Computed values

cubic TiN(100) on rhombohedral BaSnF6(11-20); r2SCAN+rVV10 (remark: this method failed a lab check: work of separation); W_sep 1.20 J/m2